First-principles data

compound; space group; system; method; remark; result
V2WRu; P4/mmm; -; r²SCAN; -; "energy above the convex hull 19 meV per atom; cohesion energy 6.16 eV atom⁻¹; density of states at the Fermi energy 0.42 per eV per atom; bare electronic specific heat coefficient γ 4.00 mJ/(mol K²); ρ 11.59 g/cc; DFT+SOC formation energy -0.255 eV atom⁻¹"
amorphous La44Hf28Sr28 oxide; -; -; r2SCAN+rVV10; a learned potential made the glass; "S_vib(300 K) 3.07 k_B per atom; phonon zero-point energy 52.7 meV per atom"
NiCuAs; F-43m; -; PBEsol+DMFT; -; electronic specific-heat coefficient γ 4.545 mJ/(mol K²)
tetragonal Mn3Ni12In; P4/mmm, #123; -; r²SCAN; -; "energy above the convex hull 24 meV per atom; cohesion energy 4.40 eV atom⁻¹; density of states at the Fermi energy 0.46 per eV per atom; bare electronic specific heat coefficient γ 17.4 mJ/(mol K²); ρ 8.84 g/cc"
Ta3TiCu6Ga2; Cm; -; PBEsol+DMFT; -; electronic specific-heat coefficient γ 32.76 mJ/(mol K²)
orthorhombic Sr2CuTaS5; Cmc2_1, #36; -; r²SCAN; -; "energy above the convex hull 69 meV per atom; cohesion energy 4.90 eV atom⁻¹; density of states at the Fermi energy 0.09 per eV per atom; bare electronic specific heat coefficient γ 1.89 mJ/(mol K²); ρ 4.92 g/cc; DFT+SOC formation energy -1.543 eV atom⁻¹"
TiVO4; Pmma; (100) surface, 3.8 Å film; PBEsol+DMFT; -; electronic specific-heat coefficient γ 38.988 mJ/(mol K²)
cubic Li6CrH8; Fm-3m, #225; -; r²SCAN; -; "energy above the convex hull 41 meV per atom; cohesion energy 2.47 eV atom⁻¹; density of states at the Fermi energy 0.10 per eV per atom; bare electronic specific heat coefficient γ 3.5 mJ/(mol K²); ρ 1.27 g/cc"
tetragonal Hf5Fe4Co; P4/mmm, #123; -; r²SCAN; -; "energy above the convex hull 51 meV per atom; cohesion energy 5.71 eV atom⁻¹; density of states at the Fermi energy 0.37 per eV per atom; bare electronic specific heat coefficient γ 8.8 mJ/(mol K²); ρ 12.57 g/cc; DFT+SOC formation energy -0.198 eV atom⁻¹"
MnAl; Pm-3m; -1.5% uniaxial strain along [111]; PBEsol+DMFT; -; electronic specific-heat coefficient γ 42.46 mJ/(mol K²)
orthorhombic SrRhAl4; Pmma, #51; -; r²SCAN; -; "energy above the convex hull 3 meV per atom; cohesion energy 4.21 eV atom⁻¹; density of states at the Fermi energy 0.27 per eV per atom; bare electronic specific heat coefficient γ 3.90 mJ/(mol K²); ρ 4.18 g/cc"
tetragonal Ti3NbRh2; P4/mmm, #123; -; r²SCAN; -; "energy above the convex hull 41 meV per atom; cohesion energy 5.80 eV atom⁻¹; density of states at the Fermi energy 0.71 per eV per atom; bare electronic specific heat coefficient γ 10.08 mJ/(mol K²); ρ 7.88 g/cc"
hexagonal ZrZnIn; P6_3/mmc, #194; -; r²SCAN; -; "energy above the convex hull 29 meV per atom; cohesion energy 3.55 eV atom⁻¹; density of states at the Fermi energy 0.33 per eV per atom; bare electronic specific heat coefficient γ 2.34 mJ/(mol K²); ρ 7.73 g/cc"
La6Mg2CoRu; Fm-3m; -; r²SCAN; -; "energy above the convex hull 64 meV per atom; cohesion energy 3.92 eV atom⁻¹; density of states at the Fermi energy 1.11 per eV per atom; bare electronic specific heat coefficient γ 26.1 mJ/(mol K²); ρ 5.33 g/cc"
trigonal W2MoO6; P-31m, #162; -; PBEsol+DMFT; -; electronic specific-heat coefficient γ 15.696 mJ/(mol K²)
rhombohedral CoMn2TiO6; R3, #146; -; r2SCAN+U; -; "heat capacity at constant volume (50 K) 17 J/(mol K); heat capacity at constant volume (100 K) 66 J/(mol K); heat capacity at constant volume (200 K) 148 J/(mol K); heat capacity at constant volume (298 K) 191 J/(mol K); heat capacity at constant volume (600 K) 232 J/(mol K); heat capacity at constant volume (1000 K) 243 J/(mol K)"
tetragonal La2Pt4AuGa3; P-4m2, #115; -; r²SCAN; -; "energy above the convex hull 27 meV per atom; cohesion energy 5.24 eV atom⁻¹; density of states at the Fermi energy 0.35 per eV per atom; bare electronic specific heat coefficient γ 8.3 mJ/(mol K²); ρ 12.3 g/cc; DFT+SOC formation energy -0.971 eV atom⁻¹"
hexagonal SrCu6Sb4; P-6, #174; -; r²SCAN; -; "energy above the convex hull 126 meV per atom; cohesion energy 3.32 eV atom⁻¹; density of states at the Fermi energy 0.38 per eV per atom; bare electronic specific heat coefficient γ 9.9 mJ/(mol K²); ρ 7.65 g/cc; DFT+SOC formation energy -0.101 eV atom⁻¹"
monoclinic CoMoSe4; P2/c, #13; -; PBEsol+DMFT; -; electronic specific-heat coefficient γ 8.298 mJ/(mol K²)
orthorhombic La4Pt3Ag; Pmm2, #25; -; r²SCAN; -; "energy above the convex hull 16 meV per atom; cohesion energy 5.47 eV atom⁻¹; density of states at the Fermi energy 0.79 per eV per atom; bare electronic specific heat coefficient γ 14.96 mJ/(mol K²); ρ 9.94 g/cc; DFT+SOC formation energy -0.991 eV atom⁻¹"
trigonal Co3AuAl4; P3m1, #156; -; PBEsol+DMFT; -; electronic specific-heat coefficient γ 56.104 mJ/(mol K²)
VFePd4; P4/mmm; -; r²SCAN; -; "energy above the convex hull 32 meV per atom; cohesion energy 4.51 eV atom⁻¹; density of states at the Fermi energy 0.71 per eV per atom; bare electronic specific heat coefficient γ 10.08 mJ/(mol K²); ρ 10.26 g/cc"
orthorhombic Cu6GaSn; Pmm2, #25; -; r²SCAN; -; "energy above the convex hull 32 meV per atom; cohesion energy 3.71 eV atom⁻¹; density of states at the Fermi energy 0.28 per eV per atom; bare electronic specific heat coefficient γ 5.28 mJ/(mol K²); ρ 9.03 g/cc; DFT+SOC formation energy -0.024 eV atom⁻¹"
tetragonal LaInBi2; P4/mmm, #123; -; r2SCAN+rVV10; -; "energy above the convex hull 88 meV per atom; cohesion energy 3.58 eV atom⁻¹; density of states at the Fermi energy 0.48 per eV per atom; bare electronic specific heat coefficient γ 4.48 mJ/(mol K²); ρ 9.03 g/cc; DFT+SOC formation energy -0.588 eV atom⁻¹"